Computed values

r2SCAN with spin–orbit coupling predicts that p-type carriers in Ba$_{3}$GeS$_{5}$ (space group Pnma) has a S (300 K, doping 1e+18 cm⁻³) of 632 μV K⁻¹, a S (300 K, doping 1e+19 cm⁻³) of 435 μV K⁻¹, a S (300 K, doping 1e+20 cm⁻³) of 250 μV K⁻¹ and a S (300 K, doping 1e+21 cm⁻³) of 98 μV K⁻¹.